Crystal; Symmetry; Theory; Result
In5AuSr2; Cmcm; r2SCAN; "states at the Fermi level per eV per atom of its element (Sr 4d) 0.39; states at the Fermi level per eV per atom of its element (Au 5d) 0.046; states at the Fermi level per eV per atom of its element (In 5s) 0.056; states at the Fermi level per eV per atom of its element (In 5p) 0.29"
Lu4C3; I-43d; the learned potential PET-MAD, at its own relaxed structure and not DFT's; "volume in a learned potential, at its own relaxed structure 15.10 Å³ per atom; formation energy in a learned potential, at its own relaxed structures -0.517 eV per atom; energy above rivals in a learned potential, at its own relaxed structures -27 meV per atom"
NbTa3N4O4; Cm; r2SCAN; "density 7.742 g/cm³; mean distance to the nearest neighbour 1.944 Å; lattice constant a 13.07 Å; lattice constant b 3.862 Å; lattice constant c 6.741 Å; β of the conventional cell 107.7 °"
hexagonal BeO (10-10) on a tetragonal BaO2 (001) substrate; -; r2SCAN+rVV10 with HSE06 band edges; "valence offset (film less substrate) -1.96 eV; conduction offset (film less substrate) 3.78 eV"